DFT results

1. ordered InAs₀.₅P₀.₅ in P-4m2, Gaᵢ: r²SCAN+rVV10 (remark: sensitive to the k-mesh, may include the filling of a band) Eb of one added Ga atom -2.66 eV